DFT results

AlS (aluminum sulfide) in P6₃/mmc by HSE06+D3 -> unit cell volume 167.2 Å³, number of formula units Z 4, volume per atom 20.90 Å³
Ca₁₁Fe₂N₁₀ (calcium iron nitride) in Cm by r²SCAN -> unit-cell volume (Z = 2) 802.7 Å³
Ga₄SbBi₃ in P4̄3m by GGA-PBEsol -> cell volume 247.1 Å³, number of formula units Z 1
Ti₂PtS₆ (titanium platinum sulfide) in P3̄m1 by r²SCAN+D3(BJ) -> unit cell volume (9 atoms) 172.2 Å³, volume per atom 19.13 Å³
SrIr₂B₂ (strontium iridium boride) in Fddd by r²SCAN -> volume of the unit cell 611.5 Å³, number of atoms in the cell 40
CaAlSi (calcium aluminum silicide) in P6₃/mmc by r²SCAN -> unit cell volume 134.0 Å³, number of atoms in the cell 6
ZnCd₃S₄ (zinc cadmium sulfide) in Pm by HSE -> unit cell volume 192.5 Å³, number of atoms in the cell 8
intermetallic Ca₂AgCu₂ in C2/c by GGA-PBEsol -> volume of the conventional unit cell 411.1 Å³, number of formula units Z 4